tetragonal Cu2InAlSe4 [I-4], In antisite on the Al site, growth conditions most conducive to defect formation by r²SCAN with HSE06 band edges -> ΔEf(q = 0) with the Fermi energy at the VBM 0.07 eV
CuC3NH4I [P-1], Si on N's site, in equilibrium with the phases into which the crystal would decompose by r²SCAN+rVV10 with HSE06 band edges -> ΔEf(q = +1) with the Fermi energy at the VBM 2.81 eV, ΔEf(q = 0) with the Fermi energy at the VBM 3.16 eV, ΔEf(q = -1) with the Fermi energy at the VBM 4.35 eV
trigonal MgZnSe2 [P3m1], Mg monovacancy, growth conditions most conducive to defect formation by r²SCAN+rVV10 with HSE06 band edges -> ΔEf(q = +3) with the Fermi energy at the VBM 1.24 eV, ΔEf(q = +2) with the Fermi energy at the VBM 1.27 eV, ΔEf(q = -1) with the Fermi energy at the VBM 2.93 eV, ΔEf(q = -2) with the Fermi energy at the VBM 4.49 eV
tetragonal CuZn2AlSe4 [I-42m], Zn-site Co, growth conditions most conducive to defect formation by r²SCAN with HSE06 band edges -> ΔEf(q = 0) with the Fermi energy at the VBM -0.08 eV, ΔEf(q = -1) with the Fermi energy at the VBM 1.86 eV, ΔEf(q = -2) with the Fermi energy at the VBM 5.09 eV
monoclinic Cu2CdSiSe2S2 [C2], Cd monovacancy, growth conditions most conducive to defect formation by r²SCAN with HSE06 band edges (remark: further charges may be stable) -> ΔEf(q = -1) with the Fermi energy at the VBM 2.33 eV, ΔEf(q = -2) with the Fermi energy at the VBM 2.70 eV
CaY2ZrO6 [R3], F on O's site, site 9b at 0.06 0.67 0.27, in the growth that favours it most by r²SCAN with HSE06 band edges (remark: further charges may be stable) -> ΔEf(q = +1) with the Fermi energy at the VBM -4.00 eV, ΔEf(q = 0) with the Fermi energy at the VBM 1.22 eV
β-NbON, N-site C, in equilibrium with the competing phases the host would decompose into by r²SCAN with HSE06 band edges (remark: further charges may be stable) -> ΔEf(q = +1) with the Fermi energy at the VBM 2.47 eV, ΔEf(q = 0) with the Fermi energy at the VBM 3.23 eV, ΔEf(q = -1) with the Fermi energy at the VBM 4.33 eV
monoclinic NaErO2 [C2/c], Na-site Tm, lattice site 4e (0, 0.82, 0.25), growth environment where the defect forms most readily by r²SCAN with HSE06 band edges (remark: further charges may be stable) -> ΔEf(q = +2) with the Fermi energy at the VBM -6.92 eV
ScVO4 [Cmcm], interstitial H, in the growth that favours it most by r²SCAN with HSE06 band edges -> ΔEf(q = +1) with the Fermi energy at the VBM -2.44 eV, ΔEf(q = 0) with the Fermi energy at the VBM 1.01 eV, ΔEf(q = -1) with the Fermi energy at the VBM 6.37 eV
tetragonal ZnGa2S4 [P-42m], Zn-site Eu, growth conditions most conducive to defect formation by r²SCAN with HSE06 band edges -> ΔEf(q = +1) with the Fermi energy at the VBM 0.95 eV, ΔEf(q = 0) with the Fermi energy at the VBM 2.01 eV
rhombohedral CaGa2As2 [R-3m], As-site C, growth conditions most conducive to defect formation by r²SCAN with HSE06 band edges -> ΔEf(q = 0) with the Fermi energy at the VBM 1.34 eV, ΔEf(q = -1) with the Fermi energy at the VBM 1.34 eV
majindeite (Mg2Mo3O8), Mg monovacancy, Wyckoff position 2b at (1/3, 2/3, 0), growth conditions that minimize the defect formation energy by r²SCAN with HSE06 band edges -> ΔEf(q = -1) with the Fermi energy at the VBM 3.60 eV, ΔEf(q = -2) with the Fermi energy at the VBM 4.50 eV